Computed values

compound & symmetry & theory & absorption of a small sphere in water (400 to 700 nm) [μm²/μm³] & absorption of a small sphere in water (700 to 1350 nm) [μm²/μm³] \\
\hline
Sc$_{3}$Zn$_{2}$Sn & Cmmm & r2SCAN & 15 & 4.0 \\